DFT results

## orthorhombic K(NH3)2NH2 in C2221, #20
r2SCAN+rVV10 and r2SCAN results
elastic modulus c11: 22.0 GPa
elastic modulus c12: 11.9 GPa
elastic modulus c13: 11.4 GPa
elastic modulus c22: 35.7 GPa
elastic modulus c23: 10.1 GPa
elastic modulus c33: 33.6 GPa

## tetragonal thallium titanium oxide Tl4TiO4 in I-4, #82
r²SCAN results
cell volume per atom: 19.3 Å³ per atom

## monoclinic Rh4Ge3As in Pm, #6
r²SCAN results
elastic modulus c11: 338 GPa
elastic modulus c12: 126 GPa
elastic modulus c13: 125 GPa
elastic modulus c22: 218 GPa
elastic modulus c23: 144 GPa
elastic modulus c33: 269 GPa

## film of KMgF3(100) on LiCoO2(10-14)
r2SCAN+rVV10 with HSE06 band edges results
valence band offset ΔE_v (positive if lower in LiCoO2): -3.72 eV
conduction band offset ΔE_c (positive if lower in LiCoO2): 1.82 eV

## La2Ta3NbIr4 in C222
MACE-MPA-0 (machine-learned potential) results
bulk modulus K: 139 GPa

## La6Co5GeC5 in Pmmm
r²SCAN results
maximum local magnetic moment: 1.30 μB
spontaneous magnetization: 0.00 T
magnitude of the spin polarisation of the Fermi-level density of states: 0.00 %
energy advantage of parallel spin alignment over the best alternative arrangement: -105 meV per magnetic atom

## Ta7Co6 in R-3m
r²SCAN results
nearest-neighbour spacing d(Co–Co): 2.41 angstrom
Ta–Co nearest-neighbor distance: 2.51 angstrom
nearest-neighbour spacing d(Ta–Ta): 2.60 angstrom

## tetragonal strontium palladium telluride SrPdTe in I41md, #109
r2SCAN+rVV10 results
m_h* (ab plane): 0.38 m0
c-axis hole effective mass: 0.64 m0

## tetragonal NbSiSb in P4/nmm, #129
r2SCAN with spin–orbit coupling results
remark: The undoped crystal's own electrons and holes change the coefficient by 10 μV/K or more up to 10²¹ per cm³ at 300 K, up to 10²¹ at 600 K and up to 10²¹ at 900 K, and the second set's often at heavier doping and lower temperature too. Those values, of which some even have their sign reversed, hang on the overlap, and on giving electrons and holes the same relaxation time. HSE06 gives these bands no gap
thermopower S (undoped, a direction, 300 K): -8 uV/K
thermopower S (undoped, a direction, 600 K): -8 uV/K
thermopower S (undoped, a direction, 900 K): -6 uV/K
intrinsic Seebeck coefficient along the c axis at 600 K: -10 uV/K
intrinsic Seebeck coefficient along the c axis at 900 K: -13 uV/K

## rhombohedral Hf2Zr3Rh intermetallic in R-3m, #166, in the Hf2Ti3Rh lattice
LDA results
density of states within about 0.2 eV of the Fermi energy: 0.946 states/eV per atom

## Mg30NiAlO32 in P4/mmm
r2SCAN+U results
spin splitting between the valence band edges: 1.00 eV
E_CBM(opposite spin) − E_CBM: 0.03 eV

## CaPd9Sn2 in P4/mmm
r²SCAN results
ε_1 at 633 nm: -7.9
imaginary part of the dielectric function at 633 nm: 26

## monoclinic potassium rhenium oxide K4ReO4 in C2/m, #12
r²SCAN results
Weiss temperature: -8.9 K

## zincblende GaAs in F-43m, #216, complex formed by a substitutional B impurity at the Ga site and a Ga-on-As antisite defect
HSE06 results
remark: B_Ga–Ga_As can rearrange into a lower defect
(+1/0) thermodynamic transition level above the valence band edge: 0.18 eV
(+1/0) thermodynamic transition level below the conduction band edge: 1.17 eV
(0/−1) thermodynamic transition level above the valence band edge: 0.53 eV
(0/−1) thermodynamic transition level below the conduction band edge: 0.82 eV

## B2 RhAl in Pm-3m, -2% uniaxial strain along [110]
v2-sregTM results
calculated band gap E_g: 0.00 eV

## BiMn(BO3)2 in P-1
r2SCAN+U results
mean Bader atomic volume of bismuth: 17.1 Å^3
mean Bader atomic volume of manganese: 7.9 Å^3
mean Bader atomic volume of boron: 1.6 Å^3
mean Bader atomic volume of oxygen: 13.4 Å^3

## triclinic Li2C6H4O8S2·2H2O in P-1, #2
r2SCAN+rVV10 results
elastic modulus c45: -8.6 GPa
elastic modulus c46: -7.3 GPa
elastic modulus c56: 6.6 GPa

## GaN with a Mg0.7Al0.3O1.15 overlayer
r2SCAN with hybrid band edges results
remark: a learned potential made the glass
valence band offset (hole barrier): 1.498 eV

## VOF in Pnma
r2SCAN+U results
effective DOS N_v (T = 300 K): 2.5e+20 cm⁻³
separation of the two highest valence bands in the VBM spin channel: 0.00 eV
energy distance to the opposite-spin VBM: 2.22 eV

## Ta0.43Zr0.38Ti0.19O2.21 glass
r2SCAN+rVV10 results
remark: a learned potential made the glass
density d: 6.49 g cm⁻³

## monoclinic zirconium copper arsenide Zr2CuAs in P21/m, #11
r²SCAN results
Cu–As nearest-neighbor distance: 2.43 angstrom
Zr–Cu nearest-neighbor distance: 2.75 angstrom

## rocksalt SnTe in Fm-3m, #225, uniaxial [110] strain of +3%
PBEsol results
remark: doubtful: the k-mesh, or the interpolation on it, may be too coarse
lowest optical phonon frequency at Γ (imaginary shown as negative): -27.01 1/cm

## RuO2/AlGaN2(0001) Schottky contact
r²SCAN results
areal energy density of the interface: -2.02 J/m^2

## C12H11NO3S2 in P21
HSE06 results
calculated smallest direct band-gap energy E_g,dir: 3.98 eV
calculated E_gap with SO coupling: 3.98 eV

## film of TiGa3(001) on InN(11-20)
r2SCAN+rVV10 with HSE06 band edges results
remark: this method failed a lab check: a barrier's change between two metals on one substrate
n-type barrier height: -0.85 eV
p-type barrier height: 1.53 eV

## Se0.82Ge0.13Sb0.05 glass
r2SCAN+rVV10 results
remark: a learned potential made the glass
density d: 4.36 g cm⁻³

## monoclinic KCuCO3 in C2/m, #12
r²SCAN results
position of the hole polaron level relative to the valence band edge: 0.55 eV
STH binding energy: 0.13 eV

## rhombohedral potassium plutonium sulfide KPuS2 in R-3m, #166
r2SCAN+rVV10 results
m_h* (ab plane): 0.47 m0
c-axis hole effective mass: 5.6 m0

## hexagonal Y3CuGeS7 in P63, #173
r²SCAN results
n_o: 2.670
n_c: 2.631

## orthorhombic titanium platinum boride Ti3PtB4 in Pmmm, #47, in the V3PtB4 lattice
r²SCAN results
density of states within about 0.2 eV of the Fermi energy: 0.337 states/eV per atom

## cubic rubidium silver cobalt chloride Rb2AgCoCl6 in Fm-3m, #225, neutral Ag-on-Rb antisite defect, 40-atom simulation cell
r²SCAN results
average outward breathing displacement of the defect's nearest neighbours: -0.037 angstrom
max. displacement of host atoms: 0.664 angstrom

## cubic scandium zinc nitride Sc3ZnN(111) in Pm-3m, #221, terminated by a half-occupied layer of N, with Sc3Zn beneath
r²SCAN results
vacuum work function: 4.31 eV